First-principles data

Cu; GGA-PBEsol; volume of the conventional unit cell (4 atoms) 45.17 Å³
Rb5AuI4 (I4/mmm); r2SCAN+rVV10; volume of the unit cell 944.8 Å³; number of formula units Z 2; volume per atom 47.24 Å³
Sr2ScAu4Ga3 (P-4m2); r²SCAN; unit cell volume (10 atoms) 221.1 Å³; volume per atom 22.11 Å³
VMn2Sb3 (P63/mcm); r²SCAN; unit cell volume (Z = 2) 261.2 Å³; volume per atom 21.77 Å³
Ba3SrCa12 (P4/mmm); r²SCAN; unit cell volume 768.8 Å³; number of formula units Z 1
Na3GaAs2 (Ibam); r²SCAN; unit cell volume 585.4 Å³; number of atoms in the cell 24; volume per atom 24.39 Å³
Ba4BiTe2Br (I4/mmm); B1WC; volume of the unit cell (Z = 2) 666.1 Å³
Zr8C7Sb2 (P-3m1); r²SCAN; volume of the unit cell 267.2 Å³; number of atoms in the cell 17